Calculated properties

According to r²SCAN+rVV10, NbTe2Cl5 in P-1 (remark: the magnetic order is undecided) has a net spin moment of 0.0 μB/atom.
According to a fit to the RPA's screening (on r²SCAN's bands), Na5LiSb2 in P-6m2 has a range-separation parameter of 0.98 Å⁻¹.
According to PET-OMat-S (machine-learned potential), Si2N2O in Cmc21 (at 1.5 GPa) has an average κ_L at 300 K of 69.23 W m-1 K-1 and an isotopically pure lattice thermal conductivity κ_pure at 300 K, averaged over x, y and z of 70.25 W m-1 K-1.
At the PBE level, orthorhombic antiperovskite Ba3GeO shows an atomic volume of 32 A^3/atom.